Simulation summary

## brannerite-type magnesium metavanadate
r2SCAN0 results
unit-cell volume (Z = 2): 202.1 Å³
volume per atom: 11.23 Å³

## Nb1 Sn1 Ti2 (Cmcm)
r2SCAN meta-GGA results
unit-cell volume (16 atoms): 288.0 Å³

## Cd1 Li2 Si1 Te4 (I-4)
r2SCAN+rVV10 results
unit-cell volume (16 atoms): 489.9 Å³

## Mg4 O5 V1 (I4/m)
HSE06 hybrid DFT results
unit-cell volume: 188.8 Å³
number of formula units Z: 2